Computed values

1. CdSe (10-10) [P63mc]/Ca4As2O (001) [I4/mmm]: r2SCAN+rVV10 ideal work of separation (W_sep) 0.79 J/m^2, smallest cross-interface atomic separation 2.66 angstrom, interface dipole 1.70 eV